## BeGeN₂ [Pna2₁]
r²SCAN results
remark: signs depend on the cell's orientation
ionic Pockels coefficient r33: 1.12 pm/V
ionic Pockels coefficient r13: -0.57 pm/V
ionic Pockels coefficient r23: -0.48 pm/V
ionic Pockels coefficient r42: -0.34 pm/V
ionic Pockels coefficient r51: -0.32 pm/V

## Al₂AuAgO₄ [P6̄m2]
r²SCAN results
remark: signs depend on the cell's orientation
ionic Pockels coefficient r22: 0.06 pm/V

## Cu₂Ba₂O₅ [Pna2₁]
r²SCAN results
remark: signs depend on the cell's orientation
ionic Pockels coefficient r33: 0.82 pm/V
ionic Pockels coefficient r23: 0.22 pm/V
ionic Pockels coefficient r42: 0.15 pm/V
ionic Pockels coefficient r51: -0.21 pm/V
ionic Pockels coefficient r13: 0.14 pm/V

## TeOF₂ [P2₁]
r2SCAN and r2SCAN+rVV10 results
remark: signs depend on the cell's orientation
ionic Pockels coefficient r32: 10.4 pm/V
ionic Pockels coefficient r12: 5.92 pm/V
ionic Pockels coefficient r52: -3.44 pm/V
ionic Pockels coefficient r43: 1.71 pm/V
ionic Pockels coefficient r22: 1.22 pm/V
ionic Pockels coefficient r63: -0.66 pm/V

## Ta₃AsP₆O₂₄ [R3]
r²SCAN results
remark: signs depend on the cell's orientation
ionic Pockels coefficient r33: -6.26 pm/V
ionic Pockels coefficient r13: -4.16 pm/V
ionic Pockels coefficient r51: -3.70 pm/V
ionic Pockels coefficient r11: -2.64 pm/V
ionic Pockels coefficient r41: 2.08 pm/V
ionic Pockels coefficient r22: -1.30 pm/V

## In7GeIrO8 [F-43m]
r²SCAN results
remark: signs depend on the cell's orientation
ionic Pockels coefficient r41: -1.36 pm/V